Simulation summary

K as an interstitial at the interface of SiO2 on Si(001), graded model (1.69×10¹⁴ per cm²) was studied in DFT-r2SCAN (remark: energies inside the insulator are largely the cost of charging the slab; a lone dopant may differ; an idealized interface; this method failed its lab check), where its energy relative to the main interface site (as an interstitial, in the interior of Si) equals 5.68 eV, its energy relative to the main interface site (as an interstitial, in the interface) equals 0.00 eV and its energy relative to the main interface site (as an interstitial, in the interior of SiO2) equals 1.07 eV. Within DFT-HSE06, Al in place of Ga or In at the interface of In0.5Ga0.5As on InP(001) (1.43×10¹⁴ per cm²) is found to have an energy relative to the main interface site (in place of In, in the interior of InP) of 0.02 eV, an energy relative to the main interface site (in place of In, in the third atomic layer of InP) of 0.00 eV and an energy relative to the main interface site (in place of Ga, in the interior of In0.5Ga0.5As) of 0.16 eV. H interstitial at the NiSi(010)/Si(001) interface (areal density 1.69 × 10¹⁴ cm⁻²) was studied in DFT-HSE06 (remark: another sort of site lies lower; this method puts another site lower; an idealized interface; the same calculation in r2SCAN failed its lab check), where its energy relative to the main interface site (as an interstitial, in the interior of Si) equals 1.29 eV, its energy relative to the main interface site (as an interstitial, in the interface) equals -0.06 eV, its energy relative to the main interface site (in place of Si, in the first atomic layer of NiSi) equals -0.40 eV and its energy relative to the main interface site (as an interstitial, in the interior of NiSi) equals 0.54 eV. Within DFT-HSE06, Bi-doped PtSi(110)/Si(111) interface (Bi on Si site) (areal density 1.3 × 10¹⁴ cm⁻²) (remark: an idealized interface; the same calculation in r2SCAN failed its lab check) is found to have an energy relative to the main interface site (in place of Si, in the interior of Si) of 1.50 eV, an energy relative to the main interface site (in place of Si, in the third atomic layer of Si) of 1.09 eV, an energy relative to the main interface site (in place of Si, in the first atomic layer of PtSi) of 0.00 eV and an energy relative to the main interface site (in place of Si, in the interior of PtSi) of 2.07 eV. B in place of Si at the interface of SiO2 on Si(111), graded model (1.95×10¹⁴ per cm²) was studied in DFT-r2SCAN (remark: a nearly equal site gives another shift; energies inside the insulator are largely the cost of charging the slab; an idealized interface; this method failed its lab check), where its energy relative to the main interface site (in place of O, in the interior of SiO2) equals 2.43 eV. F as an interstitial at the interface of SiO2 on Si(001), abrupt model (1.69×10¹⁴ per cm²) was studied in DFT-r2SCAN (remark: another sort of site lies lower; energies inside the insulator are largely the cost of charging the slab; an idealized interface; this method failed its lab check), where its energy relative to the main interface site (as an interstitial, in the interior of Si) equals 1.51 eV, its energy relative to the main interface site (in place of O, in the interface) equals -0.17 eV, its energy relative to the main interface site (as an interstitial, in the interface) equals 0.00 eV, its energy relative to the main interface site (as an interstitial, in the interior of SiO2) equals 2.10 eV and its energy relative to the main interface site (in place of O, in the interior of SiO2) equals 2.15 eV. Within DFT-HSE06, In-doped TiGe$_{2}$(010)/Ge(001) interface (In on Ge site) (areal density 1.24 × 10¹⁴ cm⁻²) (remark: the contact is strongly strained; an idealized interface; the same calculation in r2SCAN failed its lab check) is found to have an energy relative to the main interface site (in place of Ge, in the interior of Ge) of 0.96 eV, an energy relative to the main interface site (in place of Ge, in the third atomic layer of Ge) of 0.42 eV, an energy relative to the main interface site (in place of Ge, in the second atomic layer of Ge) of 0.00 eV, an energy relative to the main interface site (in place of Ge, in the first atomic layer of Ge) of 0.09 eV and an energy relative to the main interface site (in place of Ge, in the interior of TiGe2) of 0.53 eV. Within DFT-HSE06, HfN(111)/GaN(0001) interface with Be substituted for Ga (areal density 2.85 × 10¹⁴ cm⁻²) (remark: another sort of site lies lower; a lone dopant may differ; an idealized interface; the same calculation in r2SCAN failed its lab check on Si and Ge) is found to have an energy relative to the main interface site (in place of Ga, in the interior of GaN) of 1.53 eV, an energy relative to the main interface site (in place of Ga, in the third atomic layer of GaN) of 0.42 eV, an energy relative to the main interface site (in place of Ga, in the first atomic layer of GaN) of 0.00 eV and an energy relative to the main interface site (in place of Hf, in the second atomic layer of HfN) of -0.32 eV. Ga- or In-site Be at the In$_{0.5}$Ga$_{0.5}$As-on-InP(001) interface (areal density 1.43 × 10¹⁴ cm⁻²) was studied in DFT-r2SCAN, where its energy relative to the main interface site (in place of In, in the interior of In0.5Ga0.5As) equals 0.03 eV and its energy relative to the main interface site (in place of Ga, in the interior of In0.5Ga0.5As) equals -0.01 eV. Ge-doped Sc$_{3}$Si$_{5}$(11$\bar{2}$0)/Si(001) interface (Ge on Si site) (areal density 1.12 × 10¹⁴ cm⁻²) was studied in DFT-r2SCAN (remark: an idealized interface; this method failed its lab check), where its energy relative to the main interface site (in place of Si, in the interior of Sc3Si5) equals 0.16 eV. Within DFT-HSE06, Al- or Ga-site Si at the Al$_{0.5}$Ga$_{0.5}$As-on-GaAs(001) interface (areal density 1.56 × 10¹⁴ cm⁻²) is found to have an energy relative to the main interface site (in place of Ga, in the interior of GaAs) of 0.00 eV, an energy relative to the main interface site (in place of Ga, in the second atomic layer of GaAs) of 0.00 eV, an energy relative to the main interface site (in place of Al, in the first atomic layer of Al0.5Ga0.5As) of -0.01 eV and an energy relative to the main interface site (in place of Ga, in the interior of Al0.5Ga0.5As) of 0.00 eV.